| Formula | Space group | Theory | Remark | Result |
|---|---|---|---|---|
| tetragonal Rh5AuGa4 | P4/mmm | r2SCAN | - | unit cell volume (10 atoms) 139.9 Å³ |
| tetragonal Cs2TlInCl6 | P4/mmm | r2SCAN | - | conventional cell volume 334.3 Å³; number of atoms in the cell 10; volume per atom 33.43 Å³ |
| orthorhombic Y2S3 (diyttrium trisulfide) | Fddd | r2SCAN | - | cell volume 2082 Å³; number of atoms in the cell 80; volume per atom 26.03 Å³ |
| K3Na2AuO2Te | P-4m2 | r2SCAN | - | cell volume 240.9 Å³; number of formula units Z 1 |
| tetragonal Y2CoPtB | P4/mmm | HSE06 | - | unit cell volume (5 atoms) 91.73 Å³; volume per atom 18.35 Å³ |
| rhombohedral Hg2Cu3S5 | R3m | PET-OMat-S (machine-learned potential) | - | cell volume (hexagonal axes) 623.1 Å³; number of formula units Z 3; volume per atom 20.77 Å³ |
| tetragonal Cs2CrF4 | I4/mmm | r2SCAN | not the ground state | conventional cell volume (14 atoms) 275.7 Å³ |
| tetragonal Zr2Sn | I4/mmm | MACE-MPA-0 (machine-learned potential) | - | volume of the conventional unit cell 134.6 Å³; number of formula units Z 2 |
| tetragonal Sc4MoIr3 | I4/mmm | HSE06 | doubtful | cell volume 273.9 Å³; number of formula units Z 2 |
| monoclinic Mn2P2O7 (dimanganese diphosphate) | P2_1/c | MACE-MPA-0 (machine-learned potential) | not the ground state | unit cell volume 263.1 Å³; number of formula units Z 2 |
| hexagonal Sc3BSe6 | P-6m2 | r2SCAN+rVV10 | - | conventional cell volume (Z = 1) 251.7 Å³ |
| cubic AgAl3 | Pm-3m | MACE-MPA-0 (machine-learned potential) | - | unit cell volume 66.74 Å³; number of formula units Z 1; volume per atom 16.68 Å³ |